Calculated properties

Th2SbON [I-4m2] by r2SCAN shifted to the HSE06 gap+SOC => zero-frequency electronic refractive index 3.55, clamped-ion dielectric permittivity ε(∞) 12.6, n(589 nm) 3.34, Δn(λ → ∞) 0.624, birefringence (λ = 589 nm) 0.496, direct-transition absorption onset at α = 1 × 10⁴ cm⁻¹ 0.87 eV
TlSbO3 [P-31c] by r2SCAN+rVV10 shifted to the HSE06 gap => zero-frequency electronic refractive index 2.07, clamped-ion dielectric permittivity ε(∞) 4.29, n(589 nm) 2.16, Δn(λ → ∞) 0.039, birefringence (λ = 589 nm) 0.045, reciprocal dispersive power 16
InScPbCl6 [P312] by r2SCAN+rVV10 shifted to the HSE06 gap => zero-frequency electronic refractive index 1.93, clamped-ion dielectric permittivity ε(∞) 3.74, n(589 nm) 2.00, Δn(λ → ∞) 0.055, birefringence (λ = 589 nm) 0.062, reciprocal dispersive power 18
RuBr3 (ruthenium tribromide) [Pmmn] by r2SCAN+rVV10 shifted to the HSE06 gap => zero-frequency electronic refractive index 2.60, clamped-ion dielectric permittivity ε(∞) 6.73, n(589 nm) 2.63, Δn(λ → ∞) 0.502, birefringence (λ = 589 nm) 0.926, direct-transition absorption onset at α = 1 × 10⁴ cm⁻¹ 1.33 eV
SrCo2As2O8 [R-3] by r2SCAN+U shifted to the HSE06 gap => zero-frequency electronic refractive index 1.86, clamped-ion dielectric permittivity ε(∞) 3.47, n(589 nm) 1.90, Δn(λ → ∞) 0.015, birefringence (λ = 589 nm) 0.018, reciprocal dispersive power 38
thallium mononitrate-III by r2SCAN shifted to the HSE06 gap => zero-frequency electronic refractive index 1.89, clamped-ion dielectric permittivity ε(∞) 3.58, n(589 nm) 1.94, Δn(λ → ∞) 0.060, birefringence (λ = 589 nm) 0.068, reciprocal dispersive power 26 [experimental value: refractive index 1.817 (orthorhombic, at 589 nm)]
WRbSbO6 [Ima2] by r2SCAN shifted to the HSE06 gap => zero-frequency electronic refractive index 1.94, clamped-ion dielectric permittivity ε(∞) 3.77, n(589 nm) 1.99, Δn(λ → ∞) 0.031, birefringence (λ = 589 nm) 0.041, reciprocal dispersive power 25
fcc Ar [Fm-3m] by r2SCAN+rVV10 shifted to the HSE06 gap => zero-frequency electronic refractive index 1.36, clamped-ion dielectric permittivity ε(∞) 1.86, n(589 nm) 1.37, reciprocal dispersive power 100, direct-transition absorption onset at α = 1 × 10⁴ cm⁻¹ 10.41 eV, calculated E_onset − E_g 0.00 eV [experimental value: refractive index 1.29 (solid, at 488 nm, 60 K), electronic permittivity 1.67 (solid)]
ordered CuI0.5Br1.5 [Pm] by r2SCAN+rVV10 shifted to the HSE06 gap => zero-frequency electronic refractive index 2.85, clamped-ion dielectric permittivity ε(∞) 8.10, n(589 nm) 2.36, Δn(λ → ∞) 1.545, birefringence (λ = 589 nm) 1.410, direct-transition absorption onset at α = 1 × 10⁴ cm⁻¹ 1.29 eV
Sr4Ti3IrO12 [P4/m] by r2SCAN shifted to the HSE06 gap => zero-frequency electronic refractive index 2.47, clamped-ion dielectric permittivity ε(∞) 6.09, n(589 nm) 3.50, Δn(λ → ∞) 0.205, birefringence (λ = 589 nm) 1.460, direct-transition absorption onset at α = 1 × 10⁴ cm⁻¹ 2.12 eV
Sr4Rh2ZrO9 [P321] by r2SCAN shifted to the HSE06 gap => zero-frequency electronic refractive index 2.09, clamped-ion dielectric permittivity ε(∞) 4.36, n(589 nm) 2.14, Δn(λ → ∞) 0.203, birefringence (λ = 589 nm) 0.229, reciprocal dispersive power 27
RbAsIF3 [P-1] by r2SCAN shifted to the HSE06 gap => zero-frequency electronic refractive index 1.79, clamped-ion dielectric permittivity ε(∞) 3.19, n(589 nm) 1.84, Δn(λ → ∞) 0.162, birefringence (λ = 589 nm) 0.199, reciprocal dispersive power 18